Calculated properties

SnTi3O (Pm-3m); DFT (r2SCAN); incompressibility 136 GPa
CoTaB (P21/m); DFT (r2SCAN); density of states at the Fermi level 0.36 per eV per atom
Sr3P14 (P21/c), temperature: 300; Boltzmann equation in PBEsol; mean κL at 300 K (BTE, PBEsol) 0.83 W m-1 K-1; lowest directional κL at 300 K from the PBEsol phonon Boltzmann transport equation 0.66 W m-1 K-1; PBEsol-BTE phonon thermal conductivity anisotropy factor (maximum/minimum) at T = 300 K 1.67; average phonon linewidth-to-frequency ratio at 300 K from the Boltzmann transport equation with PBEsol 2.68 %; relative contribution of phonon coherences to the lattice thermal conductivity at 300 K (BTE, PBEsol) 20.87 %
Rb2TlInBr4 (P2/m); r2SCAN+rVV10; energy above the convex hull 42 meV atom⁻¹; cohesive energy of the solid 2.95 eV per atom; ρ 4.43 g/cm³; E_form (SOC) -1.354 eV per atom
GaPdRhCa2 (Imm2); hybrid DFT (HSE06); elastic Debye temperature θD 278.7 K
Zn6Mg6Y (Immm); DFT (r2SCAN); second-order elastic constant C44 40.2 GPa; second-order elastic constant C55 47.6 GPa; second-order elastic constant C66 47.7 GPa
Ga4CuPt3Sr2 (P-4m2); DFT (r2SCAN); spectral reflectance R(λ) at 450 nm 60 %; spectral reflectance R(λ) at 550 nm 61 %; spectral reflectance R(λ) at 633 nm 65 %; spectral reflectance R(λ) at 650 nm 66 %
L21 AlHfCu2; DFT (r2SCAN); temperature coefficient of resistivity at 300 K 0.35 % per K; ρ(77 K) 2.4 μΩ cm; 8 nm wire resistivity at 300 K along the best of three axes 22 μΩ cm; current-weighted electron mean free path at 300 K 9.3 nm; Drude relaxation time at 300 K 11 fs; electronic thermal conductivity κe at 300 K estimated using the Wiedemann-Franz law 57 W m-1 K-1
periclase (MgO), (Ti_Mg + N_O) complex; DFT (r2SCAN); lowest energy found at a separation of 3.64 Å relative to the nearest-neighbor pair (charge state +1) 1.60 eV; lowest energy found at a separation of 4.7 Å relative to the nearest-neighbor pair (charge state +1) 1.66 eV
Zn5Rh2Sr5 (C2/m); DFT (r2SCAN); CIE L* 78; a* (CIELAB colour) 0.00; CIELAB b* 1; CIE 1976 a,b chroma 2
SnMnTl2F6 (R-3); r2SCAN+U; NN Mn–F separation 2.12 Å; NN Sn–F separation 2.38 Å; NN Tl–F separation 2.84 Å
LaCaPTe (R3m); r2SCAN and r2SCAN+rVV10 (remark: signs depend on the cell's orientation); electronic contribution to the Pockels coefficient r51 0.12 pm/V; electronic contribution to the Pockels coefficient r13 0.11 pm/V; electronic contribution to the Pockels coefficient r22 0.27 pm/V; electronic contribution to the Pockels coefficient r33 1.49 pm/V